First-principles data

Crystal & Symmetry & Case & Functional & Remark & Result \\
\hline
LiMgH₃ & #51 & - & r²SCAN & - & volume 10 Å³/atom \\
ScMnInBi₃ & #156 & - & r2SCAN+rVV10 & - & largest atomic moment 4.13 μB; size of the spin polarisation at Fermi level 8 % \\
TiSi₂ (021) [Cmcm]/SiGe (110) [F4̄3m] junction & - & - & r2SCAN+rVV10 & this method failed a lab check: work of separation & work of separation 2.02 J/m² \\
Ba₆Ga₁₀Al₂O₂₃(O₂) & #1 & - & r²SCAN & - & volume 15 Å³/atom \\
Sc₅Sb₂ & #63 & - & r²SCAN & - & elastic constant (C11) 110 GPa; elastic constant (C12) 42.7 GPa; elastic constant (C13) 54.4 GPa; elastic constant (C22) 168 GPa; elastic constant (C23) 43.3 GPa; elastic constant (C33) 106 GPa \\
Pb₂Hf₂ZrO₈ & #12 & P = 10 GPa & LDA & - & calculated smallest direct gap 3.162 eV \\
NbV₂Zn₃ & #12 & keeping the NbV₂Al₃ lattice & WC & - & density of states within about 0.2 eV of the Fermi level 0.817 states/eV per atom \\
ordered Zr₀.₅Ti₀.₅O₂ & #65 & - & r²SCAN & - & volume 12 Å³/atom \\
Tm₂TiO₅ & #15 & - & HSE06 & 4f levels left out & calculated least direct gap 6.05 eV \\
trirutile-type nickel tantalate & - & - & optB86b-vdW & - & energy of formation -2.5 eV/atom \\
BaMoO₃(SeO₃) & #14 & nitrogen substituting for oxygen, crystallographic site 4e, x/a = 0.06, y/b = 0.02, z/c = 0.23 & r2SCAN with HSE06 band edges & further charges may be stable & transition level above valence band (+3/+1) 1.09 eV; transition level below conduction band (+3/+1) 3.33 eV; transition level above valence band (+1/0) 1.97 eV; transition level below conduction band (+1/0) 2.46 eV; transition level above valence band (0/-1) 1.97 eV; transition level below conduction band (0/-1) 2.46 eV \\
Hf₀.₉₅Al₀.₀₅O₁.₅₈₇N₀.₂₅₈ glass & - & - & r2SCAN+rVV10 & a learned potential made the glass & electronic dielectric constant 4.83; static dielectric constant 22.5 \\
Na₂GeS₃ & #14 & calculated at 300 K & r²SCAN & - & frequency below which heat is carried (50%) 32 cm-1; frequency below which heat is carried (90%) 132 cm-1 \\
CoIr₃Sb₄Te₄ & #146 & ε_biax = -1.2% in the (0001) plane & PET-OMat-S (machine-learned potential) & - & energy relative to the unstrained cell 4.801 meV/atom; mean in-plane stress, positive in tension -2.945 GPa \\
BaSn(PO₄)₂ & #147 & - & r²SCAN & - & rms displacement along one axis at 0 K (Ba) 0.040 Å; rms displacement along one axis at 0 K (Sn) 0.032 Å; rms displacement along one axis at 0 K (P) 0.040 Å; rms displacement along one axis at 0 K (O) 0.060 Å \\
Cr2MoSiO6 & P1 & at 600 K & r2SCAN+U & - & lattice thermal conductivity within one 100 nm grain (a) 3.8 W/(m K); lattice thermal conductivity within one 100 nm grain (b) 4.0 W/(m K); lattice thermal conductivity within one 100 nm grain (c) 4.3 W/(m K) \\
Cs3Pu2ZrSe6 & C2/m & - & r2SCAN+rVV10 & - & field gradient Vzz (Zr) 0.84 ×10²¹ V/m²; field gradient's asymmetry (Zr) 0.70; quadrupole coupling size (Zr) 3.58 MHz; highest NQR line (Zr) 0.994 MHz \\
(105)-oriented BaCdSb₂ surface & #139 & top layer a half layer of Sb, then Cd & r2SCAN+rVV10 & - & tensile surface stress averaged over directions 0.4 N/m \\
perovskite calcium hafnium sulfide & - & hafnium self-interstitial & r2SCAN with HSE06 band edges & further charges may be stable & transition level above valence band (+4/+3) 1.57 eV; transition level below conduction band (+4/+3) 0.77 eV; transition level above valence band (+2/+1) 2.13 eV; transition level below conduction band (+2/+1) 0.21 eV \\
Sr₅PtIn₂ & #55 & - & r²SCAN & - & site moments (In) 0.11 μB \\
brownmillerite Ca₂MnFeO₅ & - & - & r2SCAN+U & - & electrons per atom (filled shells, Mn 3d) 4.9; band centre from the valence band top (filled shells, Mn 3d) -3.56 eV; electrons per atom (filled shells, Fe 3d) 5.8; band centre from the valence band top (filled shells, Fe 3d) -5.26 eV; electrons per atom (filled shells, O 2p) 5.2; band centre from the valence band top (filled shells, O 2p) -2.80 eV \\
SrNb₂Au₂ & #139 & - & AM05 & - & volume 21 Å³/atom \\
Ra2PtCmO6 & Fm-3m & - & r²SCAN & - & absorption of a small sphere in water (400 to 700 nm) 4.7 μm²/μm³; absorption of a small sphere in water (700 to 1350 nm) 10 μm²/μm³ \\
Ga₂GePo & #122 & - & r2SCAN+rVV10 & - & mean Bader basin volume (Ga) 20.8 Å³; mean Bader basin volume (Ge) 26.9 Å³; mean Bader basin volume (Po) 41.4 Å³ \\